| Crystal | Symmetry | Method | Remark | Highest phonon wavenumber at q = 0 (without LO–TO splitting) [cm-1] |
|---|---|---|---|---|
| ordered NaMg0.5Hg0.5 | P6_3/mmc | vdW-DF-cx | without LO-TO splitting | 240 |